Formula & Symmetry & Functional & Result \\
\hline
orthorhombic HfNb3N4 & Imm2 & PBE & volume of the conventional unit cell (16 atoms) 175.3 Å³; volume per atom 10.96 Å³ \\
orthorhombic HfPtGe & Pnma & r2SCAN & volume of the unit cell (12 atoms) 201.1 Å³ \\
tetragonal Ru2Al3 & I4/mmm & r2SCAN & volume of the conventional unit cell 135.7 Å³; number of formula units Z 2 \\
tetragonal Sr2CoO2ClI & I4mm & PBEsol & volume of the conventional unit cell 276.8 Å³; number of formula units Z 2 \\
tetragonal ordered Sr0.5Ca0.5ZrO3 & P4/mmm & PBE & unit-cell volume (10 atoms) 143.6 Å³; volume per atom 14.36 Å³ \\
tetragonal BaAl4 & I4/mmm & PBEsol & unit cell volume 229.3 Å³; number of formula units Z 2; volume per atom 22.93 Å³ \\
orthorhombic MgNi2GeO5 & Imma & r2SCAN+U & cell volume V 1440 Å³; number of formula units Z 16 \\
orthorhombic NiCu2 & Immm & SevenNet-0 (machine-learned potential) & volume of the unit cell 68.34 Å³; number of atoms in the cell 6 \\